AgCuGa2Te2Se2 (C2)
functional: r2SCAN+rVV10
first-step O2 uptake by mass: 3.3 %